First-principles data

PtCoSi (P4/nmm) by HISS+SOC → conventional cell volume 73.09 Å³, number of atoms in the cell 6
TiSi (No. 221) by DFT-PBEsol → unit cell volume (Z = 1) 29.20 Å³
HoCoFeCl₇ (No. 12) by r2SCAN+U+rVV10 → unit cell volume 964.8 Å³, number of formula units Z 4
GeP (R3m) by r2SCAN+rVV10 → unit cell volume (hexagonal axes) 262.9 Å³, number of formula units Z 6, volume per atom 21.91 Å³
TaW (No. 65) by EAM (force field) → cell volume V (4 atoms) 67.06 Å³
Cd₅S₂Te₃ (No. 119) by DFT (LDA) → unit cell volume 584.0 Å³, number of formula units Z 2, volume per atom 29.20 Å³
LiCoFeF₆ (No. 149) by r2SCAN+U → volume of the unit cell 401.4 Å³, number of formula units Z 4
SrMg₂Si₂ (No. 139) by DFT-r2SCAN → volume of the unit cell (Z = 2) 225.5 Å³